Computed values

tetragonal Sr2Pt4Ge3Bi (#115) by r²SCAN → EFG V_zz (Sr) 1.97 ×10²¹ V/m², EFG asymmetry (Sr) 0.47, abs(C_Q) for Sr 14.5 MHz, max. NQR freq. (Sr) 2.38 MHz, EFG V_zz (Bi) -38.1 ×10²¹ V/m², EFG asymmetry (Bi) 0.00
orthorhombic TaFe2B (#63) by r²SCAN → EFG V_zz (Ta) 8.66 ×10²¹ V/m², EFG asymmetry (Ta) 0.88, abs(C_Q) for Ta 664 MHz, max. NQR freq. (Ta) 130 MHz, EFG V_zz (Fe) 1.94 ×10²¹ V/m², EFG asymmetry (Fe) 0.91